B3 BeTe
functional: vdW-DF3-opt2
volume of the conventional unit cell: 179.2 Å³
number of formula units Z: 4

Mo2PrKO8 (C2/c)
functional: HSE06
volume of the conventional unit cell (48 atoms): 709.0 Å³

Zn2Cs3F7 (I4/mmm)
functional: r2SCAN
volume of the conventional unit cell: 413.3 Å³
number of atoms in the cell: 24

IrAl7 (Pmmm)
functional: GAM
volume of the conventional unit cell (Z = 1): 118.6 Å³

Zr2VGe6 (C222)
functional: HSE12s
volume of the conventional unit cell (Z = 2): 300.3 Å³

NpY3Cs3Se8 (R-3m)
functional: r2SCAN+rVV10
volume of the conventional unit cell (hexagonal axes, Z = 3): 1525 Å³

BaAgCuBi2 (P4/nmm)
functional: LDA
volume of the conventional unit cell: 257.6 Å³
number of atoms in the cell: 10

VZr2Se3S3 (P1)
functional: rVV10
volume of the conventional unit cell (Z = 1): 206.3 Å³

Hg3MgTe4 (P-43m)
functional: LDA
volume of the conventional unit cell: 263.6 Å³
number of formula units Z: 1

Sc2V2NiAu (P4/mmm)
functional: PBEsol
volume of the conventional unit cell (6 atoms): 94.87 Å³
volume per atom: 15.81 Å³

In2GaAlSb4 (P3m1)
functional: PBEsol
volume of the conventional unit cell (8 atoms): 253.9 Å³

AlKRb2F6 (P-3m1)
functional: r2SCAN
volume of the conventional unit cell: 204.5 Å³
number of atoms in the cell: 10

SnCa2Se4 (Pbam)
functional: PBEsol
volume of the conventional unit cell: 356.5 Å³
number of atoms in the cell: 14

Au5Hf (P-62m)
functional: optB88-vdW
volume of the conventional unit cell (Z = 1): 110.3 Å³

TiBF (Cmcm)
functional: PBE
volume of the conventional unit cell (Z = 4): 115.0 Å³

LuYPAsO8 (I-4m2)
functional: r2SCAN
volume of the conventional unit cell: 294.6 Å³
number of formula units Z: 2